Calculated properties

compound	symmetry	theory	Sommerfeld coefficient γ [mJ/(mol K²)]
YThRh6H2	Fm-3m	PBEsol with the coupling to phonons	20.08
TiIn3	I4/mmm, #139	PBEsol with the coupling to phonons	5.31
fluorite-type NbH2	-	PBEsol with the coupling to phonons	3.00
KPb2	P63/mmc, #194	PBEsol with the coupling to phonons	4.48
La4Th	I4/m	PBEsol with the coupling to phonons	54.80
ZrTa3C4	P4/mmm, #123	PBEsol with the coupling to phonons	10.00